DFT results

## ZrTe5 [Cmcm]
r2SCAN+rVV10 results
states at Fermi level with spin-orbit coupling: 0.016 per eV per atom

## hafnium nitride HfN [P6_3/mmc, no. 194]
DFT (r2SCAN) results
bulk modulus: 274 GPa
experiment: HfN (Fm-3m): bulk modulus 260 GPa

## B2Ga2O7Sr [Cmcm, no. 63]
DFT (r2SCAN) results
electron mass (along c): 0.39 m_e
electron mass (along a): 0.45 m_e
electron mass (along b): 0.48 m_e

## Na6OTe2 [Fm-3m]
DFT (r2SCAN) results
magnetic moment: 0.0 μB per atom

## HfCoAl [P31m]
DFT (r2SCAN) results
density of states within about 0.4 eV of the Fermi level: 0.650 states/eV per atom

## CuLa3O2S3 [Pnma, no. 62], La vacancy, site 4c at 0.37 0.25 0.1
r2SCAN with HSE06 band edges results
remark: further charges may be stable
transition level above valence band (-2/-3): 0.42 eV
transition level below conduction band (-2/-3): 1.41 eV

## titanium nickel arsenide Ti2Ni9As [P4/mmm, no. 123]
DFT (r2SCAN) results
electrons per atom (filled shells, Ti 3d): 2.9
band centre from the Fermi level (filled shells, Ti 3d): -3.05 eV
electrons per atom (filled shells, Ni 3d): 8.9
band centre from the Fermi level (filled shells, Ni 3d): -2.31 eV
electrons per atom (filled shells, As 4s): 1.7
band centre from the Fermi level (filled shells, As 4s): -12.78 eV

## La2O2(SO4) [C2/c], interstitial H
hybrid DFT (HSE06) results
transition level above valence band (+1/-1): 4.48 eV
transition level below conduction band (+1/-1): 2.31 eV